Calculated properties

Task: estimate the DFT-LDA result for tetragonal C<sub>4</sub>H<sub>8</sub>I<sub>4</sub>Sn (P-42<sub>1</sub>c).
Answer: volume of the unit cell 571.0 Å³ and number of formula units Z 2

Task: estimate the GGA-PBEsol result for MgHgZn6SeSTe6 (Cm).
Answer: volume of the unit cell 876.4 Å³, number of formula units Z 2 and volume per atom 27.39 Å³

Q: What does PET-MAD-S 1.6 (machine-learned potential) give for Pb4Ge5C (R3m)?
A: The volume of the unit cell (hexagonal axes, Z = 3) is 844.0 Å³.

Q: What does vdW-DF3-opt2 give for monoclinic TlAuSe<sub>3</sub> (C2/c)?
A: The volume of the unit cell is 538.2 Å³, the number of atoms in the cell is 20 and the volume per atom is 26.91 Å³.